Computed values

| compound | space group | functional | NN Cr–Ga separation [angstrom] | NN La–Ga separation [angstrom] |
|---|---|---|---|---|
| La2CrGa6 intermetallic | Fm-3m | DFT (r2SCAN) | 2.63 | 3.23 |